First-principles data

compound, space group, functional, result
hexagonal W6ZnSiSe6, P-6, DFT (PBE), unit cell volume (14 atoms) 274.4 Å³
In4BPSb4, R3m, r2SCAN meta-GGA, "unit cell volume (hexagonal axes, Z = 3) 919.0 Å³"